Compound & Space group & Functional & Result \\
\hline
tetragonal Hf4Mn & I4/m, No. 87 & r2SCAN meta-GGA & principal component of the electric field gradient at the hafnium site 6.65 ×10²¹ V/m²; quadrupole asymmetry parameter for hafnium 0.06; Hf NQCC (absolute value) 542 MHz; highest Hf NQR frequency 116 MHz; principal component of the electric field gradient at the manganese site -0.77 ×10²¹ V/m²; quadrupole asymmetry parameter for manganese 0.00 \\
Cs2SeBr2Cl4 & I4/mmm & r2SCAN+rVV10 & principal component of the electric field gradient at the cesium site 1.08 ×10²¹ V/m²; quadrupole asymmetry parameter for cesium 0.00; Cs NQCC (absolute value) 0.090 MHz; highest Cs NQR frequency 0.019 MHz; principal component of the electric field gradient at the selenium site -8.65 ×10²¹ V/m²; quadrupole asymmetry parameter for selenium 0.00 \\
Ag2AlSn & P4/mmm & r2SCAN meta-GGA & principal component of the electric field gradient at the silver site 2.68 ×10²¹ V/m²; quadrupole asymmetry parameter for silver 0.00; principal component of the electric field gradient at the aluminum site -0.78 ×10²¹ V/m²; quadrupole asymmetry parameter for aluminum 0.00; Al NQCC (absolute value) 2.77 MHz; highest Al NQR frequency 0.831 MHz \\
tetragonal Gd2SnH2 & I4/mmm, No. 139 & r2SCAN meta-GGA & principal component of the electric field gradient at the hydrogen site -0.20 ×10²¹ V/m²; quadrupole asymmetry parameter for hydrogen 0.09; H NQCC (absolute value) 0.014 MHz; highest H NQR frequency 0.010 MHz \\
orthorhombic Sr3GaAlSi2 & Imm2, No. 44 & r2SCAN meta-GGA & principal component of the electric field gradient at the gallium site -3.36 ×10²¹ V/m²; quadrupole asymmetry parameter for gallium 0.56; Ga NQCC (absolute value) 13.9 MHz; highest Ga NQR frequency 7.30 MHz; principal component of the electric field gradient at the aluminum site 1.17 ×10²¹ V/m²; quadrupole asymmetry parameter for aluminum 0.66 \\
Ti2AgGa & P4/mmm & r2SCAN meta-GGA & principal component of the electric field gradient at the gallium site -8.53 ×10²¹ V/m²; quadrupole asymmetry parameter for gallium 0.03; Ga NQCC (absolute value) 35.3 MHz; highest Ga NQR frequency 17.6 MHz \\
monoclinic Li2Pb5Cl12 & C2/m, No. 12 & r2SCAN+rVV10 & principal component of the electric field gradient at the lithium site -0.039 ×10²¹ V/m²; quadrupole asymmetry parameter for lithium 0.95; Li NQCC (absolute value) 0.038 MHz; highest Li NQR frequency 0.021 MHz \\
tetragonal ScSbSe & P4/nmm, No. 129 & r2SCAN meta-GGA & principal component of the electric field gradient at the scandium site -1.32 ×10²¹ V/m²; quadrupole asymmetry parameter for scandium 0.00; Sc NQCC (absolute value) 7.01 MHz; highest Sc NQR frequency 1.50 MHz; principal component of the electric field gradient at the antimony site -28.7 ×10²¹ V/m²; quadrupole asymmetry parameter for antimony 0.00 \\